crystal, space group, method, result
In3AlB2N6, Cm, SevenNet-l3i5 (machine-learned potential), unit-cell volume 273.3 Å³; number of formula units Z 2
ordered Ge0.25Si0.75, P2/m, Tersoff (force field), unit-cell volume (8 atoms) 165.1 Å³
BaHgS2, Pmc21, BLYP, unit-cell volume (16 atoms) 497.0 Å³; volume per atom 31.06 Å³
ordered In0.5Ga0.5N, Pmc21, MACE-MPA-0 (machine-learned potential), unit-cell volume 109.9 Å³; number of atoms in the cell 8
Pt3Zn3Sb2, Pmm2, PET-OMAD-S (machine-learned potential), unit-cell volume (Z = 1) 135.1 Å³
Rb2K2OBr2, I4/mmm, r2SCAN+rVV10, unit-cell volume 450.2 Å³; number of atoms in the cell 14; volume per atom 32.16 Å³
zircon-type ScPO4, -, SevenNet-l3i5 (machine-learned potential), unit-cell volume (Z = 4) 259.2 Å³; volume per atom 10.80 Å³
C3Cl3N3, C2/c, HSE06+D3(BJ), unit-cell volume (Z = 4) 627.5 Å³
ZrPdCuIn, P42/mmc, PET-OMAD-S (machine-learned potential), unit-cell volume 134.4 Å³; number of atoms in the cell 8; volume per atom 16.81 Å³
ScWN3, I4/m, r²SCAN, unit-cell volume (40 atoms) 543.6 Å³
Na3Cl2Br, P-6m2, GGA-PBE, unit-cell volume (Z = 1) 148.2 Å³
HgSb2S, R3m, rev-vdW-DF2, "unit-cell volume (hexagonal axes, 12 atoms) 361.3 Å³"
orthorhombic Bi2SiO5, Cmc21, r2SCAN+rVV10, unit-cell volume 439.0 Å³; number of formula units Z 4; volume per atom 13.72 Å³
Mg4MnRh6P6, Im-3m, r²SCAN, unit-cell volume (34 atoms) 502.9 Å³; volume per atom 14.79 Å³
Ga3SbAs2, I-4m2, r²SCAN, unit-cell volume (Z = 2) 296.5 Å³; volume per atom 24.71 Å³
ReSn2P2, P-6m2, GGA-PBEsol, unit-cell volume (5 atoms) 102.6 Å³; volume per atom 20.51 Å³